Calculated properties

formula; symmetry; functional; computed band gap volume deformation potential [eV]; computed volume deformation potential of the minimum direct band gap [eV]; fractional change in magnetic moment per fractional change in volume
AuF₃; R3̄c, #167; r²SCAN; -5.46; -2.01; -4.02